First-principles data

cubic F<sub>6</sub>HoKRb<sub>2</sub> | DFT (PBEsol) | Hubbard-I f-to-conduction-band excitation energy: 8.2 eV
Ce<sub>2</sub>PtSi<sub>3</sub> in P6/mmm, #191 | DFT (PBEsol) | Hubbard-I f-to-conduction-band excitation energy: 1.7 eV
ScTe<sub>6</sub>Tm<sub>3</sub> in C2/m, #12 | DFT (PBEsol) | Hubbard-I f-to-conduction-band excitation energy: 5.8 eV
H<sub>3</sub>NiYb in Pm-3m, #221 | DFT (PBEsol) | Hubbard-I f-to-conduction-band excitation energy: 0.6 eV